Computed values

DFT (r2SCAN) predicts that K2TlAsF6 [P1, #1] has an energy above hull of 63 meV/atom, a cohesive energy of 3.66 eV/atom, a density of 4.11 g/cm³ and a formation energy with spin-orbit coupling of -2.452 eV/atom.

r2SCAN+rVV10 gives CsBeGaI4 [P21/m, #11] an energy above hull of 52 meV/atom, a cohesive energy of 2.82 eV/atom, a density of 4.53 g/cm³ and a formation energy with spin-orbit coupling of -0.875 eV/atom.

r2SCAN+rVV10 predicts that Ca2Ag3USe6 [C2/m, #12] has an energy above hull of 31 meV/atom, a cohesive energy of 4.20 eV/atom, a density of 6.51 g/cm³ and a formation energy with spin-orbit coupling of -1.190 eV/atom.

DFT (r2SCAN) gives Sr13Y6F43 [R3] an energy above hull of 14 meV/atom, a cohesive energy of 5.70 eV/atom and a density of 4.69 g/cm³.

DFT (r2SCAN) gives CsLa3F10 [Fm-3m, #225] an energy above hull of 12 meV/atom, a cohesive energy of 5.79 eV/atom and a density of 5.15 g/cm³.

DFT (r2SCAN) gives YAgZrS4 [Imma, #74] an energy above hull of 0.0 meV/atom, a cohesive energy of 5.18 eV/atom and a density of 4.17 g/cm³.

r2SCAN+rVV10 gives GdTmH2Cl4 [P-6m2] (remark: 4f levels left out) an energy above hull of 6 meV/atom, a density of 5.06 g/cm³ and a net moment without the 4f moments of Tm of 0.00 μB per formula unit.

r2SCAN+rVV10 gives Na2Pb3S4 [C2/m, #12] an energy above hull of 40 meV/atom, a cohesive energy of 3.48 eV/atom, a density of 5.41 g/cm³ and a formation energy with spin-orbit coupling of -0.755 eV/atom.

r2SCAN+rVV10 gives C5H13Cl3N2Zn [P21, #4] an energy above hull of 85 meV/atom, a cohesive energy of 3.94 eV/atom and a density of 1.78 g/cm³.

r2SCAN+rVV10 gives NpCl3F [C2/m] an energy above hull of 36 meV/atom, a cohesive energy of 4.55 eV/atom, a density of 5.16 g/cm³ and a formation energy with spin-orbit coupling of -2.575 eV/atom.

DFT (r2SCAN) gives LiBa4Bi3O12 [Im-3m, #229] an energy above hull of 0.0 meV/atom, a cohesive energy of 4.53 eV/atom, a density of 7.43 g/cm³ and a formation energy with spin-orbit coupling of -1.931 eV/atom.

r2SCAN+U predicts that Ba2TaVO6 [I4/mmm, #139] has an energy above hull of 0.0 meV/atom, a density of 7.52 g/cm³ and a formation energy with spin-orbit coupling of -3.225 eV/atom.